Q: What does r2SCAN+rVV10 give for Er2TeSe2 (Immm)?
A: The electron effective mass along [100] is 0.18 m_e, the electron mass parallel to the c-axis is 0.55 m_e and the electron effective mass along the b axis is 1.2 m_e.

Task: estimate the r²SCAN result for NpCaSr2O6 (#14).
Answer: electron effective mass at 5° from the normal to the ab plane 10 m_e, electron m* at 5° relative to the a axis 16 m_e and electron effective mass along the b axis 19 m_e

Q: What does r2SCAN+rVV10 give for Bi3Ba4KO (#140)?
A: The electron effective mass in the ab plane is 0.55 m_e and the electron mass parallel to the c-axis is 4.0 m_e.

Task: estimate the r2SCAN+rVV10 result for MgB4O5(OH)4·7H2O (P-1).
Answer: electron mass 19° off the [1−11] direction 0.56 m_e, electron mass 12° off the [111] direction 0.58 m_e and electron m* at 27° relative to the a axis 0.61 m_e

Task: estimate the r²SCAN result for NpSrK2F8 (#47).
Answer: electron effective mass along [100] 28 m_e

Q: What does r²SCAN give for La4Zr3O12 (P-1)?
A: The electron effective mass m_e* (20° off the b-axis) is 1.5 m_e, the electron mass 10° off the [011] direction is 2.3 m_e and the electron m* at 5° relative to the a axis is 16 m_e.

Q: What does r2SCAN+rVV10 give for Ca6As2PBr3 (#12)?
A: The electron m* at 3° relative to the a axis is 0.45 m_e, the electron effective mass along the b axis is 0.46 m_e and the electron effective mass at 3° from the normal to the ab plane is 0.49 m_e.

Q: What does r2SCAN+U give for CrBaRbF6 (#74)?
A: The electron effective mass along [100] is 0.78 m_e, the electron mass parallel to the c-axis is 11 m_e and the electron effective mass along the b axis is 15 m_e.

Task: estimate the r2SCAN+rVV10 result for AuCeRbSe3 (#63).
Answer: electron effective mass along [100] 17 m_e

Task: estimate the r2SCAN+rVV10 result for C12H12FN5O3 (P-1).
Answer: electron m* at 28° relative to the a axis 5.1 m_e, electron mass 12° off the [111] direction 20 m_e and electron effective mass m_e* (7° off the b-axis) 27 m_e

Task: estimate the r2SCAN+rVV10 result for AgKPS3 (#12).
Answer: electron effective mass along the b axis 0.24 m_e, conduction-band effective mass at 5° from the c axis 0.32 m_e and effective electron mass at 5° to the a* axis 3.1 m_e

Task: estimate the r²SCAN result for KVO2(IO3)2·H2O (P212121).
Answer: electron effective mass along [100] 8.0 m_e